First-principles data

[r2SCAN] ZnCN2 (I-42d): elongation of the equilibrium shape = 2.83, flatness of the equilibrium shape = 1, share of the equilibrium shape on its main form of face = 66 %, mean surface energy of the equilibrium shape = 0.55 J/m², formation energy of a 5 nm particle = -0.078 eV per atom, sphericity of the equilibrium shape = 0.78
[r2SCAN] wurtzite ZnO (P63mc, hexagonal): shear modulus = 42 GPa, Young's modulus = 115 GPa [observed: shear modulus = 44.2 GPa, Young's modulus = 123.5 GPa (bulk reference value, conventional grain size)]